| Crystal | Symmetry | System | Functional | Remark | Result |
|---|---|---|---|---|---|
| NiPt8Ga2 | C2/m | - | r2SCAN | - | abs(m_spin) on Ni (SOC) 0.87 Bohr magnetons; net spin moment with SOC 1.11 μB per formula unit |
| SrMoO3 | Imma | biaxial ε_∥ = -0.8%, (001) plane | PBEsol+DMFT | - | largest long-lived d-shell local moment in the paramagnetic state 0.485 Bohr magnetons; instantaneous d-shell moment (maximum over sites) 1.763 Bohr magnetons; m*/m_band 1.511 |
| Ca3Si9B36C | R3m | - | r²SCAN + spin-orbit coupling | - | intrinsic a-axis thermopower at 900 K -573 uV/K; Seebeck coefficient along c at zero doping and T = 900 K 321 uV/K |
| Ba2InF8 | C2/m | - | r2SCAN | - | magnetization M 0.1 μ_B/atom |
| MnInBr3 | Pnma | - | r²SCAN+U+rVV10 | - | hole effective mass along the a axis 0.64 mₑ; m*_h,b 1.2 mₑ; c-axis hole effective mass 5.6 mₑ |
| CaNi4Ag | F-43m | - | r2SCAN | - | average spin moment m_s per Ni site including the moments it induces 0.46 Bohr magnetons |
| SrIn6Ga2 | P4/mmm | lead on the gallium site (PbGa), site fraction 1/8 | r²SCAN-L | doubtful: it includes the strain energy of another functional's geometry | ΔE_sub 0.4 eV |
| β-Ga2O3 | C2/m | Fe on Ga's site next to Zr on Ga's site | HSE06 | - | donor level (+/0) above E_v 3.21 eV; donor level (+/0) below E_c 0.97 eV |
| Sc5Pt4Sn | P4/mmm | +2.4% uniaxial deformation along [100] | r2SCAN | doubtful: the k-mesh, or the interpolation on it, may be too coarse | energy difference ΔE with respect to the unstrained lattice 0.958 meV per atom; uniaxial stress (+ tensile, − compressive) 0.538 GPa |
| AlSe | P6_3mc | - | rVV10 | - | VRH shear modulus G 17.14 GPa; Hill-averaged Young's modulus 43.47 GPa; elastic constant C11 88.96 GPa; elastic constant C12 25.15 GPa; elastic constant C13 11.07 GPa |
| Na3TmBi2S6 | C2/m | - | r2SCAN | - | hole mass 2° off the a-axis 0.35 mₑ; m*_h,b 0.81 mₑ; m_h* (2° from c*) 2.1 mₑ |
| orthorhombic Pt3Si | - | conduction electrons | r²SCAN + spin-orbit coupling | The undoped crystal's own electrons and holes change the coefficient by 10 μV/K or more up to 10²¹ per cm³ at 300 K, up to 10²¹ at 600 K and up to 10²¹ at 900 K, and the second set's often at heavier doping and lower temperature too. Those values, of which some even have their sign reversed, hang on the overlap, and on giving electrons and holes the same relaxation time | peak thermoelectric power factor per relaxation time at 300 K 1.4 ×10¹⁰ W/(m K² s); peak thermoelectric power factor per relaxation time at 600 K 1.9 ×10¹⁰ W/(m K² s); peak thermoelectric power factor per relaxation time at 900 K 2.0 ×10¹⁰ W/(m K² s) |
| Ti(0001)/BiOI monolayer junction | - | - | r²SCAN+rVV10 | - | W_ad (unrelaxed) 1.09 J m⁻²; interlayer distance 2.46 Å; contact work function 4.63 eV; vacuum level shift on adding the 2D layer -0.457 eV |
| SrHCl3 | P2_1/c | - | r2SCAN | - | single-crystal elastic constant C46 -2.2 GPa |
| AgRuH2Cl8 | P-1 | - | r²SCAN+rVV10 | - | electron density-of-states effective mass 3.6 mₑ; N_c at 300 K 1.7e+20 cm⁻³; E(next same-spin CB) − E(lowest CB) 0.16 eV; effective mass of a hole (m*_h) 3.0 mₑ; density of states effective mass of holes 9.1 mₑ; effective valence band density of states (300 K) 6.9e+20 cm⁻³ |
| Sc2V2C3 | C2/m | - | r2SCAN | - | CIELAB lightness 72; a* 0.00; b* (CIELAB color) 9; CIELAB chroma C* 9 |
| K4P2O7 | P6_3/mmc | - | HSE06 | - | computed band gap 5.4 eV |
| LiMnF3 | R3c | - | r²SCAN+U | - | bulk modulus 62 GPa |
| YGaAl2N4 | C2/m | - | SevenNet-0 (machine-learned potential) | - | lowest ω_opt(Γ) (< 0 if imaginary) 125.0 cm-1 |
| vysotskite (PdS) | - | (121) slab | r2SCAN | - | surface ionisation energy 5.8 eV |
| Rb3TeF8 | I-42m | - | r2SCAN | - | abs(m_spin) on Te (SOC) 0.17 Bohr magnetons |
| WTiS4 | Cm | - | GFN1-xTB (tight binding) | doubtful: it relaxed to a cell whose proportions differ from the given one's by over 8% | bulk modulus 51 GPa |
| La2Zn5Si3 | P4mm | - | r2SCAN | - | product of resistivity and electron mean free path along the least favourable axis 43.8 ×10⁻¹⁶ Ω m² |
| Ba3In2O6 | I4/mmm | - | r²SCAN + spin-orbit coupling | - | intrinsic a-axis thermopower at 900 K -352 uV/K; Seebeck coefficient along c at zero doping and T = 900 K -793 uV/K |
| HfTaIr2 | Pm | - | PBEsol | - | lowest ω_opt(Γ) (< 0 if imaginary) 89.87 cm-1 |
| Ca9Pb3O2 | P-3m1 | - | r2SCAN | - | formation energy per atom -1.4 eV/atom |
| Zn2Ga2O5 | R3m | biaxial ε_∥ = -1.5%, (10-10) plane | PBEsol | - | lowest ω_opt(Γ) (< 0 if imaginary) 60.66 cm-1 |
| Tl3Np2VSe6 | C2/m | - | r²SCAN+rVV10 | - | V–Se nearest-neighbor distance 2.70 Å; Np–Se nearest-neighbor distance 2.87 Å; Tl–Se nearest-neighbor distance 3.25 Å |
| Y2AgSi2 | P4/mbm | - | r2SCAN | - | modulus of rigidity 54.9 GPa; Young's modulus 136 GPa; Poisson's ratio (μ) 0.24; mass per unit volume 5.44 g/cc; incompressibility K 86.7 GPa; universal anisotropy factor A_U 0.89 |
| Ca2Pt2Cd(011) slab | Immm | terminated by half a plane of Cd, with Pt beneath | r2SCAN | - | work function 3.6 eV |
| NbAs | I4_1md | under biaxial strain of +2.4% in the (100) plane, other dimensions fixed | PET-MAD-S 1.6 (machine-learned potential) | - | lowest ω_opt(Γ) (< 0 if imaginary) 133.6 cm-1 |
| Cs2NaVH6 | P-3m1 | - | r2SCAN | - | Cs 5p orbital occupancy per atom 6.0; DOS-weighted average of E − E_VBM over occupied Cs 5p states -8.60 eV; V 3d orbital occupancy per atom 3.6; DOS-weighted average of E − E_VBM over occupied V 3d states -1.07 eV; H 1s orbital occupancy per atom 1.5; DOS-weighted average of E − E_VBM over occupied H 1s states -2.15 eV |